We ran r²SCAN with spin–orbit coupling on mobile holes (h⁺) in hexagonal MoS2 (P63/mmc, #194) and found that its thermoelectric power at 900 K and a carrier density of 1e+18 cm⁻³ is 623 μV K⁻¹, its thermoelectric power at 900 K and a carrier density of 1e+19 cm⁻³ is 435 μV K⁻¹ and its thermoelectric power at 900 K and a carrier density of 1e+20 cm⁻³ is 244 μV K⁻¹.